DFT results

At the DFT (r2SCAN) level, Al₄AsSb₃ (space group Cmmm) shows a unit cell volume (16 atoms) of 334.4 Å³.